Formula, Symmetry, Case, Method, Result
Mn5Si3-type Y₅Si₃, -, -, r2SCAN, interband ε2 (3 eV) 12; interband ε2 (5 eV) 8.5
sodium orthotitanate, "P1̄, #2", for T = 600 K, r2SCAN, frequency below which heat is carried (50%) 64 cm-1; frequency below which heat is carried (90%) 192 cm-1
Cs₂H₂Te, "C2/c, #15", -, r2SCAN+rVV10, "electrons per atom (filled shells, Cs 5p) 6.0; band centre from the valence band top (filled shells, Cs 5p) -8.54 eV; electrons per atom (filled shells, H 1s) 1.0; band centre from the valence band top (filled shells, H 1s) -7.28 eV; electrons per atom (filled shells, Te 5s) 1.8; band centre from the valence band top (filled shells, Te 5s) -8.78 eV"
LaY₆Sc₂, "P6̄2m, #189", -, r2SCAN, plasma frequency 2.00 eV; rms Fermi velocity 1.96 ×10⁵ m/s; resistivity times mean free path 26.8 ×10⁻¹⁶ Ω m²; lowest plasma frequency 1.31 eV; highest plasma frequency 2.93 eV; resistivity times mean free path along best axis 13.8 ×10⁻¹⁶ Ω m²
Hf₃ZnIn₂, "P4/mmm, #123", -, r2SCAN, interband ε2 (3 eV) 16; interband ε2 (5 eV) 11
AgHgSI, "Pmma, #51", -, r2SCAN+rVV10, elastic constant (C44) 2.4 GPa; elastic constant (C55) 11.9 GPa; elastic constant (C66) 12.2 GPa
RbNaAgBi, "P2₁/m, #11", -, r2SCAN shifted to the HSE06 gap + spin-orbit coupling, refractive index at long wavelengths 3.18; electronic permittivity 10.1; refractive index at 589 nm 3.93; birefringence at long wavelengths 0.737; birefringence at 589 nm 1.643; onset of direct absorption at 1 per μm 0.99 eV
Ba7Cl2F12, P-6, -, r2SCAN, hole self-trapping energy 1.12 eV; depth of the self-trapped hole's level 3.54 eV; hole hopping barrier 0.43 eV
InTa2Te4, Imm2, -, r2SCAN+rVV10, field gradient Vzz (In) -1.50 ×10²¹ V/m²; field gradient's asymmetry (In) 0.57; quadrupole coupling size (In) 27.9 MHz; highest NQR line (In) 4.53 MHz; field gradient Vzz (Ta) -14.2 ×10²¹ V/m²; field gradient's asymmetry (Ta) 0.04
ceria(111) with an AlTi₄N₃(0001) overlayer, -, -, r2SCAN+rVV10, shortest distance across 2.02 Å; interface dipole 0.495 eV
Sr₂HfAlO₆, "Fm3̄m, #225", -, PBEsol, bulk modulus 165 GPa
Ti₃VCrMnC, "F4̄3m, #216", -, r2SCAN, largest atomic moment 3.03 μB; magnetisation 0.30 T; size of the spin polarisation at Fermi level 9 %
W₃Ru, "Pm3̄n, #223", at the lattice parameters of Ta₃Ru, r2SCAN, calculated band gap 0.00 eV
TiW₇, "P4/mmm, #123", -, PBEsol + spin-orbit coupling, plasma energy 5.9 eV; root mean square Fermi speed 0.72 ×10⁶ m/s; states of both spins at Fermi level 0.40 per eV per atom; electron phonon coupling lambda 0.18; transport electron phonon coupling 0.19; phonon energy below which half of the transport coupling lies 21 meV
CoAsS, Pca21, -, HSE06 + spin-orbit coupling, undoped carriers of each sign (900 K) 8.4e+15 per cm³
Ca₅AgZn₂, "I4/mcm, #140", -, r2SCAN, interband ε2 (0.5 eV) 87; interband ε2 (0.75 eV) 47; interband ε2 (1 eV) 32; interband ε2 (1.25 eV) 18; interband ε2 (1.5 eV) 12; interband ε2 (2 eV) 7.0
CoNi₂PdAl₄, "R3̄m, #166", -, r2SCAN, volume 12.4 Å³ per atom
Sc₆Ni₂Pd, "Immm, #71", -, "PBEsol+DMFT at 600 K with a fixed double counting, paramagnetic", "paramagnet's gap by DMFT 0.0 eV; mass enhancement by DMFT 1.02; electronic heat capacity coefficient γ by DMFT, per formula unit 19.6 mJ/(mol K²); largest instantaneous local moment along one axis by DMFT 1.00 μB; paramagnet's largest lasting local moment along one axis by DMFT 0.04 μB"
CaGa₂MoO₆, "C2/c, #15", -, r2SCAN+U, calculated band gap 1.59 eV
Rh₂Pt₂Zn, "C2/m, #12", -, r2SCAN, calculated band gap 0.00 eV
In₃TaO₇, "C222₁, #20", -, r2SCAN, energy of formation -2.16 eV per atom
Co5Al, C2/m, -, r2SCAN, states at the Fermi level 0.86 per eV per atom
SrLaVO₄, "I4mm, #107", -, r2SCAN+U and HSE06, electronic permittivity 4.46; ionic permittivity 20.8; refractive index 2.11; birefringence 0.025; reflectance below the gap 0.128; electronic polarisability 12.1 Å³ per formula unit
ordered Rb₁.₅Na₀.₅RuO₄, "P3̄m1, #164", -, r2SCAN, mean spins with what they induce (Ru) 2 μB